Computed values

Within TM, Pt$_2$TaLi (P4/mmm) is found to have a cell volume V of 56.77 Å³ and a number of atoms in the cell of 4.
Within revPBE, CsHoZnTe3 (Cmcm) is found to have a cell volume V (Z = 4) of 947.3 Å³.